DFT results

amorphous HfO2–SrO–La2O3 (55.4 mol% HfO2, 35.9 mol% SrO, 8.7 mol% La2O3) was studied in r2SCAN (remark: a learned potential made the glass), where its static dielectric constant equals 17.816.
Li2AuPO4 (No. 31) was studied in HSE06, where its net magnetization equals 0.0 μB/atom.
Gd2P3N7 (No. 113) was studied in r2SCAN, where its Curie–Weiss temperature equals -8.7 K.
Within r2SCAN+rVV10 shifted to the HSE06 gap, MnSbS2Cl (No. 62) is found to have a calculated absorption onset relative to the band gap of 0.29 eV, a lowest photon energy with direct absorption coefficient α_dir ≥ 10 μm⁻¹ of 3.07 eV, an α_dir(589 nm) of 0.00 per μm and an ideal PCE at 0.5 μm absorber thickness (direct transitions only) of 6.4 %.
Hole carriers in Ga2SiSe (No. 122) was studied in r2SCAN + SOC, where its peak thermoelectric power factor per relaxation time at 300 K for a thermopower magnitude of 100 μV/K or more equals 17 ×10¹⁰ W/(m K² s).
Co4Ni2Ir3 (C2/m) was studied in r2SCAN + SOC, where its magnetocrystalline anisotropy coefficient equals 2.59 MJ/m³, its anisotropy energy E_ani equals 0.29 meV per magnetic atom, its anisotropy field B_a equals 5.8 T, its hardness parameter κ equals 1.62, its BH_max limit equals 248 kJ/m³ and its μ₀M_spin equals 1.12 T.
Ca2Ga2Sn2O9 (Pbcn) was studied in HSE06, where its calculated lowest direct bandgap equals 4.24 eV, its calculated E_g (with SOC) equals 4.24 eV and its calculated smallest direct gap including spin–orbit coupling (SOC) equals 4.24 eV.
Within r2SCAN, Na2Hg2Se3 (No. 15) is found to have a compression modulus of 30 GPa.
Within r2SCAN, YbZn13 (Fm-3c) is found to have a formation energy per atom of -0.2 eV/atom.
Within HSE06, Cs2KCd2Br7 (No. 139) is found to have a calculated lowest direct bandgap of 3.16 eV and a calculated E_g (with SOC) of 2.63 eV.
Within HSE06, Ca4HgSn2 (No. 166) is found to have a calculated E_g (with SOC) of 0.00 eV.
Within r2SCAN+rVV10, YIn3Se6 (P21/m) is found to have a volume per atom of 25 Å³ per atom.
Within r2SCAN, LaYAuZn (No. 216) is found to have a bare Drude plasma energy of 4.42 eV, a lowest plasmon excitation energy of 12.02 eV, a plasmonic FOM (−Re ε/Im ε) at 633 nm of 0.22, a solar energy absorption of an opaque layer of 40 %, a luminous transmittance T_lum for a 10 nm thin film of 34 % and an average imaginary part of the interband relative permittivity (800–2500 nm) of 34.
Cd7Sn3 (C2/m) was studied in PBEsol, where its avg. NN distance at the Cd site (12 neighbors) equals 3.185 angstrom.
Within LDA, VHf3S4Te4 (No. 156) is found to have a net magnetization of 0.1 μB/atom.
Within r2SCAN+rVV10, CsLi2NbS4 (I-42m) is found to have a m_e* of 1.60 m_0.